* Ba2Rh3 in P-3m1: r2SCAN+rVV10 plasma energy 2.69 eV, √⟨v_F²⟩ 2.28 ×10⁵ m/s, product of resistivity and mean free path 21.6 ×10⁻¹⁶ Ω m², lowest free-carrier plasma energy 1.30 eV, plasma frequency along the direction where it is highest 3.16 eV, ρ_0λ along the best axis 15.5 ×10⁻¹⁶ Ω m²
* CuPd(110) on SnO2(101) (rutile structure): r2SCAN+rVV10 with HSE06 band edges φ_Bn 0.16 eV
* CuHo2KSe4 in #63: r2SCAN+rVV10 average Bader volume of K 19.8 Å³, average Bader volume of Ho 15.9 Å³, average Bader volume of Cu 14.3 Å³, average Bader volume of Se 33.0 Å³
* Ni3Pt2 in I4/mmm: r2SCAN + spin-orbit coupling magnetocrystalline anisotropy energy 0.22 meV per magnetic atom, dimensionless magnetic hardness (κ) 2.64, theoretical limit of the magnetic energy product (BH)_max 61 kJ/m³, spin-only saturation magnetization μ₀M_s 0.55 T
* Ti4Cr3SrO12 in #204: r2SCAN+U largest sphere-integrated spin magnetic moment 3.09 μ_B
* glassy Se55Ge38As7: r2SCAN+rVV10 (remark: a learned potential made the glass) specific heat capacity in the harmonic approximation at 100 K 0.222 J/g·K, specific heat capacity in the harmonic approximation at 150 K 0.268 J/g·K, specific heat capacity in the harmonic approximation at 200 K 0.290 J/g·K, specific heat capacity in the harmonic approximation at 250 K 0.302 J/g·K, specific heat capacity in the harmonic approximation at room temperature 0.309 J/g·K, specific heat capacity in the harmonic approximation at 400 K 0.317 J/g·K
* RhNb15 in #221: r2SCAN meta-GGA shear modulus 47.6 GPa, Young's modulus E 132 GPa, Poisson's ratio 0.38, ρ 8.79 g/cm³, bulk modulus 183 GPa, Ranganathan–Ostoja-Starzewski anisotropy index 0.76
* C16H30Al2N2O2 in P-1: r2SCAN+rVV10 ∂E_g/∂p -42.3 meV/GPa, computed dE_g/d ln V 0.48 eV, computed direct-gap volume deformation potential a_V 0.52 eV, bulk modulus 11.4 GPa
* gamma-GaSe in R3m, V substituting for Ga (site 2 of 2), 7.14% V: r2SCAN+rVV10 net spin magnetization integrated over the cell 2 μ_B, maximum spin magnetic moment on a single atom 1.927 μ_B
* Cr2Mo2V3 in #12: r2SCAN meta-GGA elastic modulus c11 337 GPa, elastic modulus c12 96.9 GPa, elastic modulus c13 109 GPa, elastic modulus c22 352 GPa, elastic modulus c23 76.1 GPa, elastic modulus c33 301 GPa
* Co3Fe2 in #166: r2SCAN meta-GGA wavelength of the reflectance dip 540 nm, minimum reflectance of the dip 46 %
* SrZnIn2Sn in I4mm: r2SCAN meta-GGA (remark: metallic, and in good metals electrons carry most of the heat) electronic thermal conductivity from the Wiedemann–Franz law at room temperature 21 W m-1 K-1, bulk/shear modulus ratio 2.38, P-wave velocity V_P 3.39 km/s, transverse sound velocity 1.76 km/s, Debye velocity 1.97 km/s, θ_D 196 K, minimal lattice thermal conductivity (k_min) 0.43 W m-1 K-1